Simulation summary

Crystal & Space group & System & Theory & Remark & Result \\
\hline
orthorhombic calcium gold nitride Ca2AuN & Cmcm & - & DFT-r2SCAN & - & ΔHf -0.94 eV per atom \\
monoclinic rubidium neptunium chloride RbNpCl4 & C2/c & - & r²SCAN+rVV10 & - & effective density of states in the valence band at room temperature 2e+20 per cm³; valence-band separation Ev1 − Ev2 within the VBM spin channel 0.14 eV; energy spacing ΔE between the α- and β-spin valence-band tops 2.06 eV \\
CaZnSi & P63/mmc & - & N12-SX & - & N(E) within ~0.2 eV of EF 0.136 states/eV per atom \\
hexagonal zirconium copper antimonide Zr6CuSb2 & P-62m & - & DFT-r2SCAN & - & Vzz(Cu) 0.35 ×10²¹ V/m²; copper electric field gradient (EFG) asymmetry parameter 0.00; absolute value of eQV_zz/h at the copper nucleus 1.87 MHz; position of the highest-frequency peak in the copper NQR spectrum 0.934 MHz; Vzz(Sb) 3.05 ×10²¹ V/m²; antimony electric field gradient (EFG) asymmetry parameter 0.00 \\
orthorhombic strontium calcium tungsten nitride Sr2CaWN4 & Pmn2_1 & - & DFT-r2SCAN & signs depend on the cell's orientation & ionic contribution to the electro-optic coefficient r33 2.25 pm/V; ionic contribution to the electro-optic coefficient r13 -0.94 pm/V; ionic contribution to the electro-optic coefficient r23 -0.95 pm/V; ionic contribution to the electro-optic coefficient r51 -0.38 pm/V; ionic contribution to the electro-optic coefficient r42 -0.13 pm/V \\
Mg3Ru2PtSn3 & P-62m & - & DFT-r2SCAN & - & average volume per atom 17.7 Å³/atom \\
tetragonal B3N2P & I-4m2 & - & PET-MAD-S 1.6 (machine-learned potential) & - & compression modulus 252 GPa \\
monoclinic La6SiGe2Se3 & C2/m & neutral La vacancy (VLa) (next to 1 Ge, 3 Se and 2 Si), 36 atoms per supercell, pure elements as reference & DFT-r2SCAN & - & formation energy 5.56 eV \\
2H-LaBr2 & - & - & r²SCAN+rVV10 & - & ratio of bulk to shear moduli (K/G) 1.77; longitudinal wave speed cL 2.74 km s⁻¹; shear-wave speed cs 1.55 km s⁻¹; Debye velocity 1.73 km s⁻¹; θ_Debye 159 K; minimal lattice thermal conductivity (k_min) 0.31 W/m-K \\
trigonal rubidium terbium yttrium oxide Rb2TbYO4 & P-3m1 & Zr incorporated on the Tb sublattice (ZrTb), optimal growth conditions for forming the defect & r²SCAN with HSE06 band edges & further charges may be stable & defect formation energy ΔHD,q (q = +1, EF = EV) -3.30 eV; defect formation energy ΔHD,q (q = 0, EF = EV) 1.19 eV \\
monoclinic calcium copper chromium sulfide CaCuCrS3 (10-1) & P2_1/m & outermost layer Ca, subsurface S, from the bulk band edges & DFT-r2SCAN & - & conduction band minimum below the vacuum level 1.98 eV \\
monoclinic NiCo3(PO4)4 & Pm & - & DFT-HSE06 & - & theoretical Eg^dir 1.69 eV \\
cubic lithium actinium manganese oxide LiAc2MnO6 & Fm-3m & - & r²SCAN+U & - & closest Mn–O contact distance 1.88 Å; closest Li–O contact distance 2.02 Å; closest Ac–O contact distance 2.76 Å \\
cubic In8SbAs7 & F-43m & - & r²SCAN+rVV10 & - & theoretical band-gap energy 0.00 eV \\
LuAu3Al7 & R-3c & - & DFT-r2SCAN & - & R at λ = 450 nm 59 %; R at λ = 550 nm 58 %; R at λ = 633 nm 58 %; R at λ = 650 nm 58 % \\
Y2RhPd & P4/mmm & - & DFT-r2SCAN & - & real part of the dielectric function at 633 nm -5.4; imaginary permittivity ε″ at 633 nm 9.5 \\
Ba2HfSnO6 & Fm-3m & holes & r²SCAN with spin–orbit coupling & - & S at carrier concentration 1e+18 cm⁻³ and T = 300 K 742 μV K⁻¹; S at carrier concentration 1e+19 cm⁻³ and T = 300 K 544 μV K⁻¹; S at carrier concentration 1e+20 cm⁻³ and T = 300 K 348 μV K⁻¹; S at carrier concentration 1e+21 cm⁻³ and T = 300 K 160 μV K⁻¹ \\
Ni2Si/Si(100) interface, with segregated La & - & - & DFT-r2SCAN & - & interfacial energy 0.94 J/m^2 \\
wurtz-stannite Ag2CdSiS4 (110) & - & - & DFT-r2SCAN & - & surface energy 0.28 J/m^2 \\
tetragonal Pd4Au5 intermetallic & I4/mmm & - & DFT-r2SCAN & - & compression modulus 169 GPa \\
tetragonal Ni3Cu intermetallic & P4/mmm & - & DFT-r2SCAN & - & single-crystal elastic constant C11 353 GPa; single-crystal elastic constant C12 92.8 GPa; single-crystal elastic constant C13 171 GPa; single-crystal elastic constant C33 266 GPa; single-crystal elastic constant C44 131 GPa; single-crystal elastic constant C66 59.5 GPa \\
orthorhombic strontium cadmium phosphide Sr2CdP2 & Cmc2_1 & - & r²SCAN+rVV10 & - & theoretical band-gap energy 1.31 eV \\
rhombohedral Rh2Pb3 intermetallic & R-3c & (11-23) facet & DFT-r2SCAN & - & surface energy 0.58 J/m^2 \\
trigonal La6Ge2RuS14 & P3 & - & r²SCAN shifted to the HSE06 gap & - & no(589 nm) 2.80; refractive index for 589 nm light polarised parallel to the c-axis 2.71 \\
tetragonal NiAl5 intermetallic & P4/mmm & - & DFT-r2SCAN & - & density of states at the Fermi level 0.32 per eV per atom \\
Hf24.1Al16O35.3N24.6 glass & - & - & r²SCAN+rVV10 & a learned potential made the glass & amorphous limit of thermal conductivity (Cahill–Pohl) at room temperature 1.0 W/m-K; high-T Cahill-Watson-Pohl minimum thermal conductivity 1.2 W/m-K; longitudinal sound speed cL 5.42 km s⁻¹; transverse sound velocity vt 2.90 km s⁻¹ \\
tetragonal titanium hafnium antimonide TiHfSb & I4/mmm & - & DFT-HSE06 & without LO-TO splitting & highest-frequency Γ mode without LO–TO splitting 229 cm⁻¹ \\
cubic manganese indium carbide Mn3InC & Pm-3m & - & DFT-r2SCAN & - & G 69 GPa; Young's modulus 173 GPa \\
4H-SiC & - & O–F defect pair (O_i–F_C) & DFT-r2SCAN & - & binding energy of the complex (F_C[+] + O_i[0] → (F_C-O_i)[+], positive means attraction) 5.30 eV; binding energy of the complex (F_C[0] + O_i[0] → (F_C-O_i)[0], positive means attraction) 5.34 eV \\
monoclinic rubidium yttrium hafnium sulfide Rb2Y2HfS6 & C2/m & - & r²SCAN+rVV10 & - & energy above hull (E_hull) 0.0 meV/atom; atomization energy per atom 5.32 eV per atom; crystallographic density Dx 3.91 g/cm³; formation energy with SOC -2.091 eV per atom \\
melilite-type Ba2ZnGe2O7 & - & O vacancy (VO), crystallographic site 4e at (0.36, 0.86, 0.73), synthesis conditions most favoring the defect & r²SCAN with HSE06 band edges & further charges may be stable & defect formation energy ΔHD,q (q = +1, EF = EV) -1.42 eV; defect formation energy ΔHD,q (q = 0, EF = EV) 0.47 eV \\
tetragonal Zr3Fe2Ir intermetallic & P4/mmm & - & DFT-r2SCAN & - & ħω_p (intraband, unscreened) 4.15 eV; lowest principal unscreened plasma frequency 3.92 eV; first (lowest) plasmon energy 13.24 eV; solar absorptance of an opaque sample 43 %; fraction of daylight transmitted by a 10-nm-thick film 22 %; width of the hyperbolic frequency range 0.00 eV \\